BLYP run on HfVO4 [Cmmm] finished: volume of the unit cell (12 atoms) = 141.0 Å³, volume per atom = 11.75 Å³
DFT-PBEsol run on Sc3Cu [Pnma] finished: volume of the unit cell (16 atoms) = 322.1 Å³
GFN1-xTB (tight binding) run on PbSiGe6 [I-4] finished: volume of the unit cell (Z = 2) = 411.3 Å³
DFT-r2SCAN run on AuBiAs6P8 [Pnma] finished: volume of the unit cell (64 atoms) = 1532 Å³, volume per atom = 23.93 Å³
MACE-MPA-0+D3(BJ) (machine-learned potential) run on scandium orthoaluminate (ScAlO3) [C2/m] finished: volume of the unit cell (20 atoms) = 226.7 Å³, volume per atom = 11.34 Å³
r2SCAN+rVV10 run on Al3AsP2 [P31m] finished: volume of the unit cell (12 atoms) = 254.2 Å³
r2SCAN+rVV10 run on MgZnTeSe [P3m1] finished: volume of the unit cell = 109.3 Å³, number of formula units Z = 1
DFT-PBE run on Pb2TiMnO6 [P4/mmm] finished: volume of the unit cell = 120.7 Å³, number of atoms in the cell = 10
r2SCAN+SOC run on Al2B2P3As [P3m1] finished: volume of the unit cell (8 atoms) = 131.8 Å³
SevenNet-0 (machine-learned potential) run on aluminium orthophosphate (AlPO4) [P2_1] finished: volume of the unit cell (Z = 2) = 195.3 Å³
DFT (LDA) run on LaAgSi [I4_1md] finished: volume of the unit cell (12 atoms) = 271.0 Å³
DFT-r2SCAN run on BaHfN2 [P4/nmm] finished: volume of the unit cell = 143.4 Å³, number of atoms in the cell = 8